formula & symmetry & functional & result \\
\hline
silver zinc lead oxide (Ag$_2$ZnPbO$_4$) & I$\bar{4}$ & SevenNet-0 (machine-learned potential) & cell volume 262.4 Å³; number of atoms in the cell 16 \\
NbFe$_2$Co$_8$ intermetallic & C2/m & PET-OMat-S (machine-learned potential) & unit cell volume (Z = 2) 254.1 Å³; volume per atom 11.55 Å³ \\
rhenium titanium selenide (ReTiSe$_4$) & Cmmm & PBEsol & unit cell volume (Z = 2) 250.7 Å³ \\
mercury zinc telluride (Hg$_2$ZnTe$_3$) & P3m1 & PBEsol & unit cell volume (Z = 1) 194.0 Å³ \\